Calculated properties

monoclinic Pb<sub>2</sub>In(PO<sub>4</sub>)(P<sub>2</sub>O<sub>7</sub>) in P2<sub>1</sub>/c; r2SCAN shifted to the HSE06 gap with spin–orbit coupling; long-wavelength index of refraction 1.83; electronic contribution to the dielectric constant 3.36; RI at 589 nm 1.86; long-wavelength Δn 0.024; birefringence (λ = 589 nm) 0.025; reciprocal dispersive power 38
cubic GaAl<sub>3</sub>As<sub>4</sub> in P-43m; r2SCAN with spin–orbit coupling; energy separation between the VBM and the split-off band 0.30 eV; spin splitting of the valence band 0.00 meV; conduction-band spin splitting Δ<sub>c</sub> 0.00 meV
tetragonal LaRhGa<sub>6</sub> in P4/mmm; r2SCAN; absorption cross section per particle volume (C<sub>abs</sub>/V) for a small sphere immersed in water, 400 to 700 nm 14 μm²/μm³; absorption cross section per particle volume (C<sub>abs</sub>/V) for a small sphere immersed in water, 700 to 1350 nm 5.5 μm²/μm³
(11-21)-oriented trigonal Al<sub>2</sub>WO<sub>6</sub> surface in P-31m; r2SCAN; surface energy 1.66 J m⁻²
trigonal Fe<sub>2</sub>OsTe<sub>6</sub> in P-31m; HSE06; calculated bandgap energy 0.49 eV
NASICON-type lithium iron(III) phosphate; r2SCAN+U; dE_g/dP 14.4 meV/GPa; calculated band gap volume deformation potential -1.44 eV; calculated a<sub>V</sub> (lowest direct gap) -1.86 eV; slope of ln(magnetic moment) vs. ln(volume) 0.01; B 99.4 GPa
(2 0 -1)-oriented monoclinic Fe<sub>2</sub>Al<sub>2</sub>Ge surface in C2/m; r2SCAN; E<sub>vac</sub> − E<sub>F</sub> 4.44 eV
rhombohedral Mn<sub>3</sub>FeS<sub>6</sub> in R-3; Boltzmann equation in r2SCAN; proportion of κ<sub>L</sub> due to wave-like phonon tunnelling at 300 K (Boltzmann equation, r2SCAN) 17.00 %; average frequency-normalised phonon broadening at 300 K at the r2SCAN level 5.2 %